{"formula": "Ba2RhCu2", "sg": "R-3m", "xc": "r2SCAN+rVV10", "energy above hull (E_hull) [meV/atom]": 64, "energy of cohesion [eV/atom]": 3.78, "density of states at the Fermi level [per eV per atom]": 0.72, "unenhanced Sommerfeld coefficient γ [mJ/(mol K²)]": 8.45, "density [g/cc]": 5.59}